Compound	Symmetry	System	Method	Remark	Result
Sc₃CoCu	Fmmm, orthorhombic	-	r²SCAN	-	energy above hull (E_hull) 74 meV per atom; cohesive energy E_c 4.31 eV per atom; electronic density of states at the Fermi level N(E_F) 0.62 per eV per atom; bare Sommerfeld coefficient 7.35 mJ/(mol K²); crystal density 4.77 g/cm^3
L10 NiPd	-	-	PBEsol+DMFT	-	electronic specific heat coefficient 33.40 mJ/(mol K²)
D019 Fe₃Ga	-	-	PBEsol+DMFT	-	electronic specific heat coefficient 81.88 mJ/(mol K²)
β-Ge₃N₄	-	-	r²SCAN	-	heat capacity at 50 K and constant volume 11.2 J/(mol K); heat capacity at 100 K and constant volume 42.0 J/(mol K); heat capacity at 200 K and constant volume 86.1 J/(mol K); heat capacity at 298 K and constant volume 114.1 J/(mol K); heat capacity at 600 K and constant volume 152.6 J/(mol K); heat capacity at 1000 K and constant volume 165.9 J/(mol K)
Hf₃Pd₂Al₃	P6̄2m, hexagonal	-1% uniaxial deformation along [11̄00]	PBEsol+DMFT	-	electronic specific heat coefficient 11.424 mJ/(mol K²)
Ti2Co2Cu2GaAl	P-4m2	-	r²SCAN	-	energy above hull (E_hull) 68 meV per atom; cohesive energy E_c 4.51 eV per atom; electronic density of states at the Fermi level N(E_F) 0.45 per eV per atom; bare Sommerfeld coefficient 8.40 mJ/(mol K²); crystal density 7.02 g/cm^3
Y6Ir5Cu	Immm	-	r²SCAN	-	energy above hull (E_hull) 14 meV per atom; cohesive energy E_c 6.14 eV per atom; electronic density of states at the Fermi level N(E_F) 0.42 per eV per atom; bare Sommerfeld coefficient 11.8 mJ/(mol K²); crystal density 10.76 g/cm^3; SOC-corrected formation energy -0.762 eV per atom
TiGe	Cmcm, orthorhombic	-	PBEsol+DMFT	-	electronic specific heat coefficient 2.658 mJ/(mol K²)
Rh₂In₃	P3̄m1, trigonal	-1.6% uniaxial deformation along [0001]	PBEsol+DMFT	-	electronic specific heat coefficient 8.020 mJ/(mol K²)
LuRh₃C	Pm3̄m, cubic	-	r²SCAN	-	energy above hull (E_hull) 27 meV per atom; cohesive energy E_c 6.24 eV per atom; electronic density of states at the Fermi level N(E_F) 0.08 per eV per atom; bare Sommerfeld coefficient 0.95 mJ/(mol K²); crystal density 11.78 g/cm^3
Y2Pt2In3	C2/m	-	r²SCAN	-	energy above hull (E_hull) 76 meV per atom; cohesive energy E_c 4.74 eV per atom; electronic density of states at the Fermi level N(E_F) 0.71 per eV per atom; bare Sommerfeld coefficient 11.76 mJ/(mol K²); crystal density 9.77 g/cm^3; SOC-corrected formation energy -0.902 eV per atom
SrNb₂O₅	Cmmm, orthorhombic	-	PBEsol+DMFT	-	electronic specific heat coefficient 4.304 mJ/(mol K²)
CuAg₂	P4/nmm, tetragonal	-	r²SCAN	-	energy above hull (E_hull) 53 meV per atom; cohesive energy E_c 3.16 eV per atom; electronic density of states at the Fermi level N(E_F) 0.27 per eV per atom; bare Sommerfeld coefficient 1.89 mJ/(mol K²); crystal density 10.07 g/cm^3
Fe2Nb5VSe20	Pm	-	r²SCAN+rVV10	-	energy above hull (E_hull) 14 meV per atom; cohesive energy E_c 4.39 eV per atom; electronic density of states at the Fermi level N(E_F) 0.31 per eV per atom; bare Sommerfeld coefficient 20.2 mJ/(mol K²); crystal density 6.00 g/cm^3
amorphous Sb40Se55S5	-	-	r²SCAN+rVV10	a learned potential made the glass	vibrational entropy at 300 K 5.38 k_B per atom; zero-point energy per atom 22.4 meV per atom
Sr₃TeSe₂	P3̄m1, trigonal	-	r²SCAN+rVV10	-	heat capacity at 50 K and constant volume 69.6 J/(mol K); heat capacity at 100 K and constant volume 120.0 J/(mol K); heat capacity at 200 K and constant volume 141.0 J/(mol K); heat capacity at 298 K and constant volume 145.8 J/(mol K); heat capacity at 600 K and constant volume 148.8 J/(mol K); heat capacity at 1000 K and constant volume 149.4 J/(mol K)
Y2Bi4S9	P-3c1	-	r²SCAN+rVV10	-	vibrational entropy at 50 K 84 J/(mol K); vibrational entropy at 100 K 212 J/(mol K); vibrational entropy at 200 K 414 J/(mol K); vibrational entropy at 298 K 550 J/(mol K); vibrational entropy at 600 K 802 J/(mol K); vibrational entropy at 1000 K 993 J/(mol K)
Pd₂Te	Pnma, orthorhombic	-	r²SCAN+rVV10, harmonic, at constant volume	-	harmonic vibrational heat capacity at 298 K calculated with r2SCAN 72.6 J/(mol K)
Co₃Rh	Pmmn, orthorhombic	-	r²SCAN	-	energy above hull (E_hull) 25 meV per atom; cohesive energy E_c 4.90 eV per atom; electronic density of states at the Fermi level N(E_F) 0.76 per eV per atom; bare Sommerfeld coefficient 7.20 mJ/(mol K²); crystal density 9.98 g/cm^3
NaGdO₂	I4₁/amd, tetragonal	-	r²SCAN	-	vibrational entropy at 50 K 8.0 J/(mol K); vibrational entropy at 100 K 26.8 J/(mol K); vibrational entropy at 200 K 66.4 J/(mol K); vibrational entropy at 298 K 98.0 J/(mol K); vibrational entropy at 600 K 162.0 J/(mol K); vibrational entropy at 1000 K 211.6 J/(mol K)
Y₃Co₇Cu₂	R3̄m, rhombohedral	-	PBEsol+DMFT	-	electronic specific heat coefficient 110.02 mJ/(mol K²)
NbCuP2	Pnma	-	r²SCAN	-	energy above hull (E_hull) 91 meV per atom; cohesive energy E_c 4.81 eV per atom; electronic density of states at the Fermi level N(E_F) 0.36 per eV per atom; bare Sommerfeld coefficient 3.36 mJ/(mol K²); crystal density 6.26 g/cm^3
Y₄W₂Al₃C₃	C2/c, monoclinic	-	r²SCAN	-	energy above hull (E_hull) 74 meV per atom; cohesive energy E_c 5.91 eV per atom; electronic density of states at the Fermi level N(E_F) 0.45 per eV per atom; bare Sommerfeld coefficient 12.7 mJ/(mol K²); crystal density 6.59 g/cm^3; SOC-corrected formation energy -0.403 eV per atom
PtIn₆Ga₂O₈	Fm3̄m, cubic	-	r²SCAN, harmonic, at constant volume	-	harmonic vibrational heat capacity at 298 K calculated with r2SCAN 354 J/(mol K)